DFT results

HfTa3C4 (Pm-3m) by a learned potential, quasi-harmonic to first order, on a structure that the potential relaxed and DFT didn't => orientationally averaged coefficient of linear thermal expansion α at 300 K from a machine-learned interatomic potential 5.5 ppm/K, linear thermal expansivity α averaged over 300–1000 K with a machine-learned force field 6.5 ppm/K, average Grüneisen parameter at 300 K from a machine-learning potential 1.91, constant-volume temperature derivative of pressure at 300 K from a machine-learned force field 5.13 MPa/K, α_a(300 K) from a machine-learned interatomic potential 5.5 ppm/K, b-axis CTE at 300 K (ML potential) 5.5 ppm/K
HfF4·3H2O (P21/c) by r2SCAN+rVV10 => distance to the convex hull 0.0 meV/atom, cohesive energy 4.51 eV atom⁻¹, crystal density 4.05 g cm⁻³, DFT+SOC formation energy -2.169 eV atom⁻¹
Mo2O3F (Cmcm) by r2SCAN+U => calculated electronic band gap 0.00 eV
SrAu3Ga4 (P4/mmm), (100) surface, ending in Au2Ga2 over SrAuGa2 by r²SCAN => work function Φ 4.64 eV